First-principles data

Compound, Space group, Method, Unit cell volume (hexagonal axes) [Å³], Number of atoms in the cell
GeSb2Se4, R3m, rVV10, 572.2, 21